First-principles data

Crystal, Symmetry, Case, Theory, Result
C14H12N2O4S, P21, -, r²SCAN+SOC, valence-band spin-splitting energy 0.00 meV; conduction-electron spin splitting 0.00 meV
Hg3MgS4, I-42m, -, r²SCAN+rVV10, elastic shear modulus 15 GPa; E 40 GPa
Ag2PtBa4, C2/m, -, r2SCAN, Fermi-level DOS projected onto Ba 5d orbitals (per eV per Ba atom) 0.64; Fermi-level DOS projected onto Pt 5d orbitals (per eV per Pt atom) 0.051; Fermi-level DOS projected onto Ag 4d orbitals (per eV per Ag atom) 0.022
Ga2Ra, P6/mmm, -, r2SCAN, formation energy per atom -0.5 eV atom⁻¹
americium arsenate (AmAsO4), I41/a, temperature: 300 K, r2SCAN, median free path ℓ of the phonons that carry heat 56 nm; thermal-conductivity-weighted median phonon group velocity 2.6 km s⁻¹; κ-weighted median phonon relaxation time 21 ps
GaBi3S6 (010), Cmc21, "2 S termination above S, from the bulk band edges", HSE06, surface ionization potential (IP) 6.8 eV
Ru2VZr, P4/mmm, -, PET-OMat-S (machine-learned potential), bulk elastic modulus 197 GPa
ZrMoSi2C4, P3m1, P3m1 order with 20% unlike pairs, RPA@r²SCAN, ΔE relative to the P3m1 ordered structure (40% unlike pairs) -93.91 meV per atom